[PBEsol] (110)-oriented Zr₃FeCu surface (C2/m), film thickness 9.1 Å: density of states within about 0.2 eV of the Fermi energy = 1.061 states/eV per atom